Computed values

## crystalline Re on amorphous HfSiO4 with 4.5 O/nm² between them
r²SCAN results
remark: a learned potential made the glass
vacuum WF of the gate electrode with the dielectric removed: 5.204 eV
rigid work of separation: 0.991 J/m²

## Ni3Nb on amorphous HfSiO4
r²SCAN results
remark: a learned potential made the glass
vacuum WF of the gate electrode with the dielectric removed: 4.312 eV
rigid work of separation: 1.258 J/m²

## W3Pt on amorphous Al2O3
r²SCAN results
remark: a learned potential made the glass
vacuum WF of the gate electrode with the dielectric removed: 4.54 eV
rigid work of separation: 2.28 J/m²

## PtTi gate on a-HfO$_2$
r²SCAN results
remark: a learned potential made the glass
vacuum WF of the gate electrode with the dielectric removed: 3.56 eV
rigid work of separation: 3.46 J/m²

## Ta$_3$Ca gate on a-ZrO$_2$
r²SCAN results
remark: a learned potential made the glass
vacuum WF of the gate electrode with the dielectric removed: 2.935 eV
rigid work of separation: 3.447 J/m²

## CuNb on amorphous ZrO2
r²SCAN results
remark: a learned potential made the glass
vacuum WF of the gate electrode with the dielectric removed: 4.019 eV
rigid work of separation: 2.164 J/m²

## crystalline Zr$_3$WN$_4$ gate on a-Al$_2$O$_3$, with 7 O/nm² at the interface
r²SCAN results
remark: a learned potential made the glass
vacuum WF of the gate electrode with the dielectric removed: 4.680 eV

## crystalline Ti$_3$ZrN$_4$ gate on a-Al$_2$O$_3$, with 4.5 O/nm² at the interface
r²SCAN results
remark: a learned potential made the glass
vacuum WF of the gate electrode with the dielectric removed: 5.282 eV

## largely disordered PtTl gate on a-Al$_2$O$_3$, with 2 O/nm² at the interface
r²SCAN results
remark: a learned potential made the glass
vacuum WF of the gate electrode with the dielectric removed: 4.495 eV
rigid work of separation: 1.582 J/m²

## largely disordered AuBa gate on a-HfO$_2$
r²SCAN results
remark: a learned potential made the glass
vacuum WF of the gate electrode with the dielectric removed: 2.415 eV
rigid work of separation: 2.190 J/m²

## crystalline Hf$_3$WC$_4$ gate on a-Al$_2$O$_3$, with 2 O/nm² at the interface
r²SCAN results
remark: a learned potential made the glass
vacuum WF of the gate electrode with the dielectric removed: 5.279 eV
rigid work of separation: 3.057 J/m²

## TaTc on amorphous HfO2
r²SCAN results
remark: a learned potential made the glass
vacuum WF of the gate electrode with the dielectric removed: 4.05 eV
rigid work of separation: 3.02 J/m²

## In3Ni on amorphous Al2O3
r²SCAN results
remark: a learned potential made the glass
vacuum WF of the gate electrode with the dielectric removed: 4.076 eV
rigid work of separation: 0.422 J/m²

## Nb3Pt on amorphous ZrO2
r²SCAN results
remark: a learned potential made the glass
vacuum WF of the gate electrode with the dielectric removed: 3.99 eV
rigid work of separation: 3.26 J/m²

## largely disordered Mg on amorphous Al2O3 with 7 O/nm² between them
r²SCAN results
remark: a learned potential made the glass
vacuum WF of the gate electrode with the dielectric removed: 3.591 eV